Calculations on Sc₂ZrN₃ (Immm, #71) (-1.5% axial strain in the [010] direction) with SevenNet-l3i5 (machine-learned potential) yield a lowest optical phonon at the zone centre (negative if imaginary) of 167.3 cm⁻¹. With PBEsol, we obtain for SrAlGaB₂O₇ (R3, #146) ((0001) in-plane biaxial strain of +3%) a lowest optical phonon at the zone centre (negative if imaginary) of 42.46 cm⁻¹. Calculations on LiNbIrGa (F4̄3m, #216) with PET-MAD-S 1.6+D3(BJ) (machine-learned potential) yield a lowest optical phonon at the zone centre (negative if imaginary) of 183.8 cm⁻¹, a mean lattice thermal conductivity at 300 K of 16.02 W/(m K) and a mean lattice thermal conductivity at 300 K with a single isotope of each element of 16.29 W/(m K). Calculations on Pt₂Pd₂Zn (Immm, #71) with PET-OMat-S (machine-learned potential) yield a lowest optical phonon at the zone centre (negative if imaginary) of 56.03 cm⁻¹. With PBEsol, we obtain for Ca2MgSe3 (Immm) a lowest optical phonon at the zone centre (negative if imaginary) of 89.20 cm⁻¹, a mean electronic relative permittivity of 6.150, an onset of strong absorption (10 per μm) of 3.280 eV, a reflectance at 589 nm of 22.95 %, a refractive index at 589 nm of 2.840 and an extinction coefficient at 589 nm of 0.000. With MACE-MPA-0 (machine-learned potential), we obtain for MgZr₃C (Pm3̄m, #221) a lowest optical phonon at the zone centre (negative if imaginary) of 125.0 cm⁻¹. Calculations on beta-oxalic acid (C₂H₂O₄) (at 4 gigapascals) with MACE-MPA-0+D3(BJ) (machine-learned potential) yield a lowest optical phonon at the zone centre (negative if imaginary) of 25.96 cm⁻¹. With rigid-ion Morse (force field), we obtain for Al₂Si₂O₇ (C2/m, #12) (remark: doubtful: it relaxed to a cell whose proportions differ from the given one's by over 8%) a lowest optical phonon at the zone centre (negative if imaginary) of -116.0 cm⁻¹. With PBEsol, we obtain for Ti₂Pb (P6₃/mmc, #194) a lowest optical phonon at the zone centre (negative if imaginary) of 30.35 cm⁻¹. With PBEsol, we obtain for MnHfF₆ (R3̄, #148) a lowest optical phonon at the zone centre (negative if imaginary) of 19.71 cm⁻¹. With SevenNet-l3i5 (machine-learned potential), we obtain for Cr₂Ta₂C₃ (C2/m, #12) a lowest optical phonon at the zone centre (negative if imaginary) of 91.51 cm⁻¹. Calculations on Co₂NiCu₃Sn₆ (R3̄, #148) (at 4 gigapascals) with PBEsol yield a lowest optical phonon at the zone centre (negative if imaginary) of 82.48 cm⁻¹. With rVV10, we obtain for WSn₃S₆Te₂ (P3m1, #156) a lowest optical phonon at the zone centre (negative if imaginary) of -86.52 cm⁻¹. Calculations on MgSn3S2Se2 (R-3m) with SevenNet-l3i5 (machine-learned potential) yield a lowest optical phonon at the zone centre (negative if imaginary) of 22.88 cm⁻¹. Calculations on YNi₄Sn (Cmmm, #65) with HISS yield a lowest optical phonon at the zone centre (negative if imaginary) of 77.66 cm⁻¹. Calculations on In3GaSb4 (P-4m2) with HSEsol yield a lowest optical phonon at the zone centre (negative if imaginary) of 40.03 cm⁻¹. With HSE06, we obtain for ScAgPtZn (F4̄3m, #216) a lowest optical phonon at the zone centre (negative if imaginary) of 81.61 cm⁻¹. With r2SCAN, we obtain for YAl₂ (P6/mmm, #191) ((0001) in-plane biaxial strain of -2%) a lowest optical phonon at the zone centre (negative if imaginary) of 157.7 cm⁻¹. Calculations on Cd₅Zn₂Se₇ (R3m, #160) with Stillinger-Weber (force field) yield a lowest optical phonon at the zone centre (negative if imaginary) of 28.31 cm⁻¹. With PBEsol, we obtain for rocksalt ScS (Fm3̄m, #225) (-2.25% strain along [001], no Poisson relaxation) a lowest optical phonon at the zone centre (negative if imaginary) of 322.9 cm⁻¹. With PBEsol, we obtain for CsKSe (P4₂/mmc, #131) (using the CsRbSe cell parameters) a lowest optical phonon at the zone centre (negative if imaginary) of 38.12 cm⁻¹. Calculations on Mg₄Rh₃Ir (R3̄m, #166) with PET-OMat-S (machine-learned potential) yield a lowest optical phonon at the zone centre (negative if imaginary) of 81.85 cm⁻¹. Calculations on hexagonal diamond Si with PBEsol yield a lowest optical phonon at the zone centre (negative if imaginary) of 93.18 cm⁻¹. Calculations on Sc₃RuAg₂ (P4/mmm, #123) with PET-OMat-S (machine-learned potential) yield a lowest optical phonon at the zone centre (negative if imaginary) of 73.77 cm⁻¹.